First-principles data

Br2 Pb1 (space group Cmce)
functional: r²SCAN+rVV10
volume of the unit cell: 432.5 Å³
number of formula units Z: 4
volume per atom: 36.04 Å³

C1 Li1 Tl1 (space group F$\bar{4}$3m)
functional: SCAN
volume of the unit cell (Z = 4): 169.5 Å³
volume per atom: 14.13 Å³

TlGaF6 (space group R-3)
functional: r²SCAN+rVV10
unit cell volume (hexagonal axes): 307.2 Å³
number of formula units Z: 3

Al2SeS (space group P2/m)
functional: rVV10
unit-cell volume: 193.2 Å³
number of formula units Z: 2
volume per atom: 24.15 Å³

Bi2 K1 Zn2 (space group I4/mmm)
functional: r²SCAN+rVV10
cell volume (10 atoms): 285.4 Å³

Ag1 K3 (space group C2/m)
functional: r2SCAN
unit cell volume: 882.6 Å³
number of formula units Z: 4

Nb$_2$CGa MAX phase
functional: r2SCAN
volume of the conventional unit cell (8 atoms): 115.4 Å³

K2 S4 Si1 (space group P$\bar{1}$)
functional: r2SCAN
unit cell volume (Z = 2): 375.6 Å³
volume per atom: 26.83 Å³

Cu1 P2 Zr1 (space group P4/nmm)
functional: PBEsol
volume of the unit cell: 117.0 Å³
number of atoms in the cell: 8
volume per atom: 14.62 Å³

Ag3 Bi3 Ni1 Sc1 (space group Pmmn)
functional: r²SCAN+rVV10
cell volume: 701.4 Å³
number of atoms in the cell: 32

Al2 S4 Ti1 (space group P$\bar{4}$m2)
functional: r²SCAN+rVV10
unit cell volume: 503.7 Å³
number of formula units Z: 4

Ba2 S4 Sn1 (space group Ama2)
functional: HISS
conventional cell volume: 851.0 Å³
number of atoms in the cell: 28

NbCr6Mo (space group P4/mmm)
functional: PBEsol
cell volume V: 99.99 Å³
number of atoms in the cell: 8

Cr1 Mo1 W1 (space group Fmm2)
functional: r2SCAN
cell volume: 172.5 Å³
number of atoms in the cell: 12
volume per atom: 14.38 Å³

Ni1 O2 Rb1 (space group I$\bar{4}$2d)
functional: r²SCAN+U
unit cell volume: 256.5 Å³
number of atoms in the cell: 16
volume per atom: 16.03 Å³

HfMnIr2 (space group Fm-3m)
functional: HSE06
unit cell volume: 254.7 Å³
number of atoms in the cell: 16

Fe4 Mn1 V5 (space group P4/mmm)
functional: PBEsol
volume of the conventional unit cell: 114.2 Å³
number of formula units Z: 1

Ga1 In1 Te3 (space group P2$_1$/m)
functional: HSE06+D3(BJ)
unit-cell volume (Z = 2): 315.2 Å³

Au1 Mn3 (space group P4/mmm)
functional: r2SCAN
volume of the unit cell: 185.9 Å³
number of formula units Z: 3
volume per atom: 15.49 Å³

Zn2AlO2N (space group Cmc21)
functional: r2SCAN
conventional cell volume: 271.0 Å³
number of atoms in the cell: 24

Mo1 Ta3 (space group P2/m)
functional: PET-MAD-S 1.6 (machine-learned potential)
volume of the conventional unit cell: 69.84 Å³
number of atoms in the cell: 4
volume per atom: 17.46 Å³

Mo8BS16Cl3 (space group R32)
functional: r²SCAN+rVV10
unit-cell volume (hexagonal axes, 84 atoms): 1668 Å³

Ge1 Ni1 Sr2 (space group R3m)
functional: r²SCAN+rVV10
unit cell volume (hexagonal axes, Z = 3): 372.8 Å³

Hf1 O8 Si3 (space group C2/m)
functional: PET-OMat-S (machine-learned potential)
cell volume V: 218.4 Å³
number of atoms in the cell: 24

BiCu3O4 (space group P21/c)
functional: r²SCAN+rVV10
cell volume V (Z = 4): 404.2 Å³

Cu1 F6 In1 Zn1 (space group R3)
functional: r2SCAN
cell volume (hexagonal axes): 355.6 Å³
number of atoms in the cell: 27

Hf1 O8 Sn3 (space group I$\bar{4}$2m)
functional: SevenNet-l3i5 (machine-learned potential)
unit-cell volume (24 atoms): 283.4 Å³

Al3 As2 In1 N2 (space group Cm)
functional: PBEsol
unit cell volume: 266.1 Å³
number of atoms in the cell: 16

C1 Nb1 Ru1 Zr1 (space group P6$_3$mc)
functional: LDA
cell volume V (Z = 2): 111.3 Å³
volume per atom: 13.92 Å³

MgSnP2 (space group I-42d)
functional: r2SCAN
cell volume V: 399.2 Å³
number of formula units Z: 4
volume per atom: 24.95 Å³

As1 Fe1 P1 (space group Pmn2$_1$)
functional: r2SCAN
cell volume (6 atoms): 82.62 Å³

Cu11 Ir1 (space group C2/m)
functional: BLYP
unit cell volume (Z = 2): 304.5 Å³